Computed values

| Compound | Space group | Case | Method | Result | experiment |
|---|---|---|---|---|---|
| Mg3Ag6Ga | P2_1/m, monoclinic | - | r²SCAN | Ag 4d orbital occupancy per atom 9.9; centre of gravity of the occupied Ag 4d states with respect to the Fermi energy -5.28 eV; Ga 4s orbital occupancy per atom 1.5; centre of gravity of the occupied Ga 4s states with respect to the Fermi energy -6.25 eV; Ga 4p orbital occupancy per atom 2.8; centre of gravity of the occupied Ga 4p states with respect to the Fermi energy -3.28 eV | - |
| paraelectric hexagonal yttrium manganite(10-11) surface | - | terminated by a half-occupied layer of Y over 2 O, from the bulk band edges | r2SCAN+U | surface ionization potential (IP) 3.96 eV | - |
| Rb2KCuF6 | I4/m, tetragonal | - | r²SCAN | ΔE_f -2.58 eV/atom | - |
| lithium hafnium chloride | R-3, rhombohedral | uniaxial [11-20] strain of -3%, laterally clamped | rVV10 | minimum optical phonon frequency ω_min at the Γ point (imaginary modes negative) 84.61 cm^-1 | - |
| In2O3 | R-3 | +1.5% shear strain between [11-20] and [1-100] | DFT-LDA | E_strain 0.711 meV/atom; shear stress τ 1.138 GPa | - |
| cesium hexafluorogermanate | Fm-3m, cubic | electron transport | HSE06 + SOC | thermopower S with 1e+18 carriers/cm³ at 300 K -419 uV/K; thermopower S with 1e+19 carriers/cm³ at 300 K -227 uV/K; thermopower S with 1e+20 carriers/cm³ at 300 K -76 uV/K | - |
| Ni2Si deposited on Si(111), with interfacial O | - | - | r²SCAN | specific interfacial energy -0.34 J m-2 | - |
| Cr5Si3 | P6_3/mcm, hexagonal | - | GGA-PBEsol | modulus of elasticity in shear 140 GPa; Young modulus 348 GPa | - |
| CuGe | P6_3/mmc, hexagonal | - | r²SCAN | Eliashberg coupling constant λ 0.61; proportion of the total e-ph coupling strength λ carried by the three lowest-lying branches 62 %; superconducting T_c 1.8 K; anisotropic superconducting transition temperature 2.2 K; McMillan superconducting critical temperature 2.0 K; superconducting transition temperature from the Allen–Dynes formula 2.1 K | - |
| Sr2ScMoO6 | C2/m, monoclinic | - | r2SCAN+U | largest magnetic moment from the spin density integrated over an atomic sphere 0.51 Bohr magnetons | - |
| CaMg5Rh2 | Immm, orthorhombic | - | r²SCAN | width of the hyperbolic region 0.00 eV; absorptive part ε_2 of the interband dielectric function averaged from 800 to 2500 nm 37 | - |
| wolframite-type MnMoO4 | P2/c | - | r²SCAN | ρ 5.284 g/cm^3; avg. NN distance r_NN 1.873 angstrom; a 4.757 angstrom; b 5.731 angstrom; lattice constant c 4.954 angstrom; conventional-cell β 90.58 ° | MnMoO4 (α, C2/m): density = 4.178 g/cm³ (from lattice constants) |
| Sc3Si | P42/n | neutral Si vacancy, Si-rich | r²SCAN | defect formation energy 3.13 eV | - |
| TaWTe4 | Pmn21 | - | r2SCAN+rVV10 | ΔE_f -0.26 eV/atom | - |
| Ni2Se3O8 | C2/c, monoclinic | - | r2SCAN+U | slope of E_g versus pressure 3.3 meV/GPa; calculated hydrostatic deformation potential of the gap (dE_g/dlnV) -0.16 eV; calculated volume deformation potential of the minimum direct band gap -0.16 eV; normalized volume derivative of the magnetic moment, (V/M)(dM/dV) 0.02; bulk modulus under hydrostatic loading 48.7 GPa | - |
| Ba3CaRu2O9 | P-3m1, trigonal | neutral barium vacancy (V_{Ba}), 2d position, fractional coordinates 1/3, 2/3, 0.33, barium-rich environment | r²SCAN | defect formation energy 8.36 eV | - |